DFT results

| Formula | Theory | Remark | log10 of the maximum achievable doping in cm⁻³ |
|---|---|---|---|
| GaSb grown at 400 °C (anion share 0.7) with Zn at a doping level of 10^18.16 cm⁻³ | VASP (PBEsol) | in holes, at the solubility limit | 20.55 |